Computed values

γ′-Cu3Al by DFT-PBE → volume of the conventional unit cell 100.0 Å³, number of atoms in the cell 8
trigonal AuAgCo6In4 (P3m1) by DFT-r2SCAN → volume of the conventional unit cell 186.0 Å³, number of formula units Z 1
rhombohedral Zr2PdAl3 (R-3m) by EAM (force field) (remark: doubtful: it relaxed to a cell whose proportions differ from the given one's by over 8%) → volume of the conventional unit cell (hexagonal axes, Z = 3) 329.9 Å³
tetragonal Nb5Si3 (I4/mcm) by DFT-r2SCAN → volume of the conventional unit cell 515.4 Å³, number of formula units Z 4
tetragonal ordered Mg0.4Cd0.2Zn0.4S (I-4m2) by DFT-r2SCAN → volume of the conventional unit cell 437.7 Å³, number of atoms in the cell 20
Y2PSe (Cmcm) by PET-MAD-S 1.6 (machine-learned potential) → volume of the conventional unit cell 381.4 Å³, number of formula units Z 4, volume per atom 23.84 Å³
Li6NiZn2Si3 (Imm2) by DFT-r2SCAN → volume of the conventional unit cell (24 atoms) 304.6 Å³
MgBeSi2P4 (I-4) by HSE03 → volume of the conventional unit cell (Z = 2) 298.4 Å³, volume per atom 18.65 Å³
orthorhombic Cu5NiSn2 (Amm2) by PET-OMat-S (machine-learned potential) → volume of the conventional unit cell (16 atoms) 226.1 Å³
rhombohedral Sc4AgNi2Hg (R-3m) by BEEF-vdW → volume of the conventional unit cell (hexagonal axes) 451.4 Å³, number of atoms in the cell 24, volume per atom 18.81 Å³
orthorhombic NbCo2Al6 (Fmmm) by DFT-PBEsol → volume of the conventional unit cell (Z = 4) 505.6 Å³
monoclinic PrMn7O12 (C2/m) by r2SCAN+U → volume of the conventional unit cell 418.0 Å³, number of formula units Z 2
tetragonal V4MoAl (P4/mmm) by DFT-r2SCAN → volume of the conventional unit cell (Z = 1) 83.38 Å³, volume per atom 13.90 Å³
CaIn2Se4 (I422) by PET-OMat-S (machine-learned potential) → volume of the conventional unit cell (Z = 2) 399.3 Å³
hexagonal KZnSb (P63/mmc) by DFT-r2SCAN → volume of the conventional unit cell 187.3 Å³, number of atoms in the cell 6
rhombohedral Li4Ce3YSe8 (R-3m) by DFT-r2SCAN → volume of the conventional unit cell (hexagonal axes) 1196 Å³, number of formula units Z 3, volume per atom 24.91 Å³